DFT results

1. monoclinic Cu2HgIn2S5 in #8, Ir_Hg center: the study of a defect (r2SCAN, along one configuration coordinate) full width at half-maximum (FWHM) of the defect-related PL band at 300 K 0.21 eV, Huang–Rhys parameter S of the defect center 5.4
2. Ge4Se9 in Pca21, Al on Ge's site: the study of a defect (r2SCAN+rVV10, along one configuration coordinate) full width at half-maximum (FWHM) of the defect-related PL band at 300 K 0.36 eV, Huang–Rhys parameter S of the defect center 24.2